DFT results

| Formula | Space group | Theory | Unit cell volume (Z = 2) [Å³] |
|---|---|---|---|
| HfTi₃AlN₃ | No. 187 | PBEsol | 187.1 |